tetragonal NiCo3Si8 (I4/mmm) was studied in revTPSS, where its unit cell volume (24 atoms) equals 299.9 Å³ and its volume per atom equals 12.50 Å³.

Within DFT-LDA, rhombohedral B2PSb (R3m) is found to have a unit cell volume (hexagonal axes) of 170.9 Å³ and a number of atoms in the cell of 12.

monoclinic Fe36B11 (Pm) was studied in r²SCAN, where its unit cell volume equals 474.7 Å³ and its number of formula units Z equals 1.

Within r2SCAN+rVV10, cubic In4As3P (P-43m) is found to have a unit cell volume of 219.4 Å³ and a number of formula units Z of 1.